Computed values

Within HSE06+SOC, electrons in Y6NiBr10 (P-1) is found to have a thermopower S with 1e+18 carriers/cm³ at 300 K of -534 μV K⁻¹, a thermopower S with 1e+19 carriers/cm³ at 300 K of -340 μV K⁻¹, a thermopower S with 1e+20 carriers/cm³ at 300 K of -173 μV K⁻¹ and a thermopower S with 1e+21 carriers/cm³ at 300 K of -52 μV K⁻¹.
CB electrons in LiAsF6·3H2O (P63mc) was studied in HSE06+SOC, where its thermopower S with 1e+18 carriers/cm³ at 300 K equals -482 μV K⁻¹, its thermopower S with 1e+19 carriers/cm³ at 300 K equals -287 μV K⁻¹, its thermopower S with 1e+20 carriers/cm³ at 300 K equals -116 μV K⁻¹ and its thermopower S with 1e+21 carriers/cm³ at 300 K equals -28 μV K⁻¹.
Holes in LaAg2BiS4 (P2/m) was studied in r²SCAN+SOC (remark: The undoped crystal's own electrons and holes change the coefficient by 10 μV/K or more up to 10¹⁹ per cm³ at 900 K, and the second set's often at heavier doping and lower temperature too. Those values hang on the gap, and on giving electrons and holes the same relaxation time. r2SCAN usually makes a gap too narrow. HSE06 gives these bands a gap of 1.05 eV), where its thermopower S with 1e+18 carriers/cm³ at 300 K equals 517 μV K⁻¹, its thermopower S with 1e+19 carriers/cm³ at 300 K equals 330 μV K⁻¹, its thermopower S with 1e+20 carriers/cm³ at 300 K equals 178 μV K⁻¹ and its thermopower S with 1e+21 carriers/cm³ at 300 K equals 50 μV K⁻¹.
Within HSE06+SOC, CB electrons in CuAg2SbS4 (I-42m) is found to have a thermopower S with 1e+18 carriers/cm³ at 300 K of -258 μV K⁻¹, a thermopower S with 1e+19 carriers/cm³ at 300 K of -100 μV K⁻¹ and a thermopower S with 1e+20 carriers/cm³ at 300 K of -60 μV K⁻¹.
Within r²SCAN+SOC, CB electrons in calcium palladium fluoride Ca2PdF6 (Cmce) (remark: The electrons are so heavy that they may hop rather than move in bands, which the calculation assumes) is found to have a thermopower S with 1e+18 carriers/cm³ at 300 K of -827 μV K⁻¹, a thermopower S with 1e+19 carriers/cm³ at 300 K of -628 μV K⁻¹, a thermopower S with 1e+20 carriers/cm³ at 300 K of -430 μV K⁻¹ and a thermopower S with 1e+21 carriers/cm³ at 300 K of -228 μV K⁻¹.
Electrons in Bi3In5S12 (C2/m) was studied in r²SCAN+SOC, where its thermopower S with 1e+18 carriers/cm³ at 300 K equals -549 μV K⁻¹, its thermopower S with 1e+19 carriers/cm³ at 300 K equals -353 μV K⁻¹, its thermopower S with 1e+20 carriers/cm³ at 300 K equals -168 μV K⁻¹ and its thermopower S with 1e+21 carriers/cm³ at 300 K equals -40 μV K⁻¹.
Within r²SCAN+SOC, holes in CaBiO3 (R3) (remark: The holes are so heavy that they may hop rather than move in bands, which the calculation assumes) is found to have a thermopower S with 1e+18 carriers/cm³ at 300 K of 749 μV K⁻¹, a thermopower S with 1e+19 carriers/cm³ at 300 K of 551 μV K⁻¹, a thermopower S with 1e+20 carriers/cm³ at 300 K of 354 μV K⁻¹ and a thermopower S with 1e+21 carriers/cm³ at 300 K of 166 μV K⁻¹.
CB electrons in CdI2-type PtO2 was studied in r²SCAN+SOC, where its thermopower S with 1e+18 carriers/cm³ at 300 K equals -652 μV K⁻¹, its thermopower S with 1e+19 carriers/cm³ at 300 K equals -454 μV K⁻¹, its thermopower S with 1e+20 carriers/cm³ at 300 K equals -260 μV K⁻¹ and its thermopower S with 1e+21 carriers/cm³ at 300 K equals -102 μV K⁻¹.
Within r²SCAN+SOC, CB electrons in Cu3PSe3S (Cm) (remark: The undoped crystal's own electrons and holes change the coefficient by 10 μV/K or more up to 10¹⁸ per cm³ at 600 K and up to 10¹⁹ at 900 K, and the second set's often at heavier doping and lower temperature too. Those values hang on the gap, and on giving electrons and holes the same relaxation time. r2SCAN usually makes a gap too narrow. HSE06 gives these bands a gap of 1.10 eV) is found to have a thermopower S with 1e+18 carriers/cm³ at 300 K of -394 μV K⁻¹, a thermopower S with 1e+19 carriers/cm³ at 300 K of -210 μV K⁻¹, a thermopower S with 1e+20 carriers/cm³ at 300 K of -94 μV K⁻¹ and a thermopower S with 1e+21 carriers/cm³ at 300 K of -37 μV K⁻¹.
Holes in the valence band of ThNI (P4/nmm) was studied in r²SCAN+SOC, where its thermopower S with 1e+18 carriers/cm³ at 300 K equals 431 μV K⁻¹, its thermopower S with 1e+19 carriers/cm³ at 300 K equals 240 μV K⁻¹, its thermopower S with 1e+20 carriers/cm³ at 300 K equals 98 μV K⁻¹ and its thermopower S with 1e+21 carriers/cm³ at 300 K equals 103 μV K⁻¹.
Holes in the valence band of Ge2P2S6 (Pc) was studied in HSE06+SOC, where its thermopower S with 1e+18 carriers/cm³ at 300 K equals 586 μV K⁻¹, its thermopower S with 1e+19 carriers/cm³ at 300 K equals 390 μV K⁻¹, its thermopower S with 1e+20 carriers/cm³ at 300 K equals 209 μV K⁻¹ and its thermopower S with 1e+21 carriers/cm³ at 300 K equals 88 μV K⁻¹.
CB electrons in silver tin arsenide AgSn2As3 (Cc) was studied in HSE06+SOC, where its thermopower S with 1e+18 carriers/cm³ at 300 K equals -78 μV K⁻¹, its thermopower S with 1e+19 carriers/cm³ at 300 K equals -75 μV K⁻¹ and its thermopower S with 1e+20 carriers/cm³ at 300 K equals -53 μV K⁻¹.
Within HSE06+SOC, holes in the valence band of yttrium aluminum fluoride Y2AlF9 (P-3m1) is found to have a thermopower S with 1e+18 carriers/cm³ at 300 K of 811 μV K⁻¹, a thermopower S with 1e+19 carriers/cm³ at 300 K of 612 μV K⁻¹, a thermopower S with 1e+20 carriers/cm³ at 300 K of 414 μV K⁻¹ and a thermopower S with 1e+21 carriers/cm³ at 300 K of 213 μV K⁻¹.
Holes in HfTiS4 (P2/m) was studied in HSE06+SOC, where its thermopower S with 1e+18 carriers/cm³ at 300 K equals 571 μV K⁻¹, its thermopower S with 1e+19 carriers/cm³ at 300 K equals 373 μV K⁻¹, its thermopower S with 1e+20 carriers/cm³ at 300 K equals 183 μV K⁻¹ and its thermopower S with 1e+21 carriers/cm³ at 300 K equals 50 μV K⁻¹.
Within HSE06+SOC, holes in GaTaO4 (C2/m) (remark: The holes are so heavy that they may hop rather than move in bands, which the calculation assumes) is found to have a thermopower S with 1e+18 carriers/cm³ at 300 K of 805 μV K⁻¹, a thermopower S with 1e+19 carriers/cm³ at 300 K of 606 μV K⁻¹, a thermopower S with 1e+20 carriers/cm³ at 300 K of 408 μV K⁻¹ and a thermopower S with 1e+21 carriers/cm³ at 300 K of 212 μV K⁻¹.
Within r²SCAN+SOC, CB electrons in BaTeS2 (Imm2) (remark: The undoped crystal's own electrons and holes change the coefficient by 10 μV/K or more up to 10¹⁸ per cm³ at 900 K, and the second set's often at heavier doping and lower temperature too. Those values hang on the gap, and on giving electrons and holes the same relaxation time. r2SCAN usually makes a gap too narrow. HSE06 gives these bands a gap of 1.64 eV) is found to have a thermopower S with 1e+18 carriers/cm³ at 300 K of -551 μV K⁻¹, a thermopower S with 1e+19 carriers/cm³ at 300 K of -355 μV K⁻¹, a thermopower S with 1e+20 carriers/cm³ at 300 K of -176 μV K⁻¹ and a thermopower S with 1e+21 carriers/cm³ at 300 K of -69 μV K⁻¹.
Within r²SCAN+SOC, CB electrons in indium sulfide InS (R3m) is found to have a thermopower S with 1e+18 carriers/cm³ at 300 K of -277 μV K⁻¹, a thermopower S with 1e+19 carriers/cm³ at 300 K of -110 μV K⁻¹ and a thermopower S with 1e+20 carriers/cm³ at 300 K of -30 μV K⁻¹.
Holes in the valence band of NiAs-type BaO (P63/mmc) was studied in r²SCAN+SOC, where its thermopower S with 1e+18 carriers/cm³ at 300 K equals 696 μV K⁻¹, its thermopower S with 1e+19 carriers/cm³ at 300 K equals 498 μV K⁻¹, its thermopower S with 1e+20 carriers/cm³ at 300 K equals 305 μV K⁻¹ and its thermopower S with 1e+21 carriers/cm³ at 300 K equals 146 μV K⁻¹.
Within HSE06+SOC, CB electrons in borcarite (Ca4Mg[B4O6(OH)6](CO3)2) is found to have a thermopower S with 1e+18 carriers/cm³ at 300 K of -556 μV K⁻¹, a thermopower S with 1e+19 carriers/cm³ at 300 K of -359 μV K⁻¹, a thermopower S with 1e+20 carriers/cm³ at 300 K of -176 μV K⁻¹ and a thermopower S with 1e+21 carriers/cm³ at 300 K of -32 μV K⁻¹.
Holes in the valence band of calcium aluminum selenide CaAl2Se4 (Cccm) was studied in r²SCAN+SOC, where its thermopower S with 1e+18 carriers/cm³ at 300 K equals 582 μV K⁻¹, its thermopower S with 1e+19 carriers/cm³ at 300 K equals 386 μV K⁻¹, its thermopower S with 1e+20 carriers/cm³ at 300 K equals 204 μV K⁻¹ and its thermopower S with 1e+21 carriers/cm³ at 300 K equals 66 μV K⁻¹.
Within HSE06+SOC, holes in the valence band of RbZn2BO3Cl2 (R32) is found to have a thermopower S with 1e+18 carriers/cm³ at 300 K of 672 μV K⁻¹, a thermopower S with 1e+19 carriers/cm³ at 300 K of 474 μV K⁻¹, a thermopower S with 1e+20 carriers/cm³ at 300 K of 276 μV K⁻¹ and a thermopower S with 1e+21 carriers/cm³ at 300 K of 91 μV K⁻¹.
Within r²SCAN+SOC, holes in the valence band of SnCdAg2Te2Se2 (Fmm2) (remark: The undoped crystal's own electrons and holes change the coefficient by 10 μV/K or more up to 10¹⁹ per cm³ at 300 K, up to 10²⁰ at 600 K and up to 10²⁰ at 900 K, and the second set's often at heavier doping and lower temperature too. Those values, of which some even have their sign reversed, hang on the gap, and on giving electrons and holes the same relaxation time. r2SCAN usually makes a gap too narrow. HSE06 gives these bands a gap of 0.35 eV) is found to have a thermopower S with 1e+18 carriers/cm³ at 300 K of 24 μV K⁻¹, a thermopower S with 1e+19 carriers/cm³ at 300 K of 193 μV K⁻¹, a thermopower S with 1e+20 carriers/cm³ at 300 K of 116 μV K⁻¹ and a thermopower S with 1e+21 carriers/cm³ at 300 K of 53 μV K⁻¹.
Within HSE06+SOC, holes in CdSeO4·H2O (P21/c) is found to have a thermopower S with 1e+18 carriers/cm³ at 300 K of 631 μV K⁻¹, a thermopower S with 1e+19 carriers/cm³ at 300 K of 433 μV K⁻¹, a thermopower S with 1e+20 carriers/cm³ at 300 K of 239 μV K⁻¹ and a thermopower S with 1e+21 carriers/cm³ at 300 K of 75 μV K⁻¹.
Within r²SCAN+SOC, holes in the valence band of gallium aluminum phosphide GaAlP2 (R3m) is found to have a thermopower S with 1e+18 carriers/cm³ at 300 K of 545 μV K⁻¹, a thermopower S with 1e+19 carriers/cm³ at 300 K of 350 μV K⁻¹, a thermopower S with 1e+20 carriers/cm³ at 300 K of 176 μV K⁻¹ and a thermopower S with 1e+21 carriers/cm³ at 300 K of 53 μV K⁻¹.
CB electrons in GaAgOS (P21/c) was studied in HSE06+SOC, where its thermopower S with 1e+18 carriers/cm³ at 300 K equals -339 μV K⁻¹ and its thermopower S with 1e+20 carriers/cm³ at 300 K equals -45 μV K⁻¹.
Within r²SCAN+SOC, holes in the valence band of matlockite (PbClF) (P4/nmm) is found to have a thermopower S with 1e+18 carriers/cm³ at 300 K of 700 μV K⁻¹, a thermopower S with 1e+19 carriers/cm³ at 300 K of 502 μV K⁻¹, a thermopower S with 1e+20 carriers/cm³ at 300 K of 305 μV K⁻¹ and a thermopower S with 1e+21 carriers/cm³ at 300 K of 117 μV K⁻¹.
Within HSE06+SOC, holes in the valence band of yttrium tantalum oxide Y3TaO7 (Cmcm) is found to have a thermopower S with 1e+18 carriers/cm³ at 300 K of 574 μV K⁻¹, a thermopower S with 1e+19 carriers/cm³ at 300 K of 377 μV K⁻¹, a thermopower S with 1e+20 carriers/cm³ at 300 K of 189 μV K⁻¹ and a thermopower S with 1e+21 carriers/cm³ at 300 K of 66 μV K⁻¹.
Electrons in ZnAl4O7 (C2/c) was studied in HSE06+SOC, where its thermopower S with 1e+18 carriers/cm³ at 300 K equals -380 μV K⁻¹, its thermopower S with 1e+19 carriers/cm³ at 300 K equals -191 μV K⁻¹ and its thermopower S with 1e+20 carriers/cm³ at 300 K equals -57 μV K⁻¹.
Within r²SCAN+SOC, CB electrons in CaCl2·6H2O (P321) is found to have a thermopower S with 1e+18 carriers/cm³ at 300 K of -394 μV K⁻¹, a thermopower S with 1e+19 carriers/cm³ at 300 K of -204 μV K⁻¹ and a thermopower S with 1e+20 carriers/cm³ at 300 K of -64 μV K⁻¹.
Holes in the valence band of strontium indium niobium oxide Sr2InNbO6 (P21/c) was studied in r²SCAN+SOC, where its thermopower S with 1e+18 carriers/cm³ at 300 K equals 740 μV K⁻¹, its thermopower S with 1e+19 carriers/cm³ at 300 K equals 542 μV K⁻¹, its thermopower S with 1e+20 carriers/cm³ at 300 K equals 345 μV K⁻¹ and its thermopower S with 1e+21 carriers/cm³ at 300 K equals 158 μV K⁻¹.
CB electrons in barium yttrium indium oxide Ba2YInO5 (Cmc21) was studied in HSE06+SOC, where its thermopower S with 1e+18 carriers/cm³ at 300 K equals -376 μV K⁻¹, its thermopower S with 1e+19 carriers/cm³ at 300 K equals -188 μV K⁻¹ and its thermopower S with 1e+20 carriers/cm³ at 300 K equals -58 μV K⁻¹.
Within r²SCAN+SOC, electrons in Li4Be3(PO4)3Cl (P-43n) is found to have a thermopower S with 1e+18 carriers/cm³ at 300 K of -418 μV K⁻¹ and a thermopower S with 1e+19 carriers/cm³ at 300 K of -226 μV K⁻¹.